DFT results

Q: What does DFT (r2SCAN) give for CaBe2N2 [P4/mbm]?
A: The total magnetic moment per formula unit is 0.00 μB.

Task: estimate the DFT (LDA) result for Ca₂ScRuO₆ [No. 225] (remark: not the ground state).
Answer: total magnetic moment per formula unit 1.12 μB

Q: What does LDA+U give for BaMnPtO₆ [No. 149] (remark: other calculations of this phase find no net moment)?
A: The total magnetic moment per formula unit is 1.07 μB.

Task: estimate the DFT (r2SCAN) result for GdMg₂Au [No. 63].
Answer: total magnetic moment per formula unit 0.00 μB

Task: estimate the r2SCAN-L result for Mn₃Ge [No. 194].
Answer: total magnetic moment per formula unit 5.05 μB

Task: estimate the DFT (r2SCAN) result for MgAl₂As₂ [No. 166].
Answer: total magnetic moment per formula unit 0.00 μB

Task: estimate the DFT (r2SCAN) result for BeSnP₂ [No. 33].
Answer: total magnetic moment per formula unit 0.00 μB

Task: estimate the r2SCAN+rVV10 result for Cd₃Sn₂TeI₄Br₄ [No. 164].
Answer: total magnetic moment per formula unit 0.00 μB